Computed values

Q: What does LAK give for MgLaPd [P6̄2m]?
A: The mean density of states in a window of roughly ±0.2 eV centred on EF is 0.701 states/eV per atom.

Q: What does optPBE-vdW give for ordered CaAl₁.₅Ga₂.₅ [Amm2] (+3% biaxial strain in the (010) plane)?
A: The mean density of states in a window of roughly ±0.2 eV centred on EF is 0.248 states/eV per atom and the average in-plane stress (tensile positive) is 2.811 GPa.